Calculated properties

CuVO₂ [R-3m]
functional: r2SCAN meta-GGA
unit cell volume (hexagonal axes, Z = 3): 130.3 Å³